compound & space group & theory & volume of the conventional unit cell [Å³] & number of atoms in the cell & volume per atom [Å³] \\
\hline
tetragonal SrZrNi2 & P4/mmm & MS0 & 78.84 & 4 & 19.71 \\